Simulation summary

- SnNaSb (P6₃mc, hexagonal): r²SCAN unit cell volume 191.0 Å³, number of atoms in the cell 6
- GaMn₆ZrGe₅ (P6̄m2, hexagonal): r²SCAN unit cell volume 185.1 Å³, number of atoms in the cell 13